rhombohedral YHf4S8 [R-3m] was studied in DFT (r2SCAN), where its ρ × λ (worst axis) equals 75.5 ×10⁻¹⁶ Ω m².
orthorhombic La3Al2Sn2 [Immm] was studied in DFT (r2SCAN), where its ρ × λ (worst axis) equals 205 ×10⁻¹⁶ Ω m².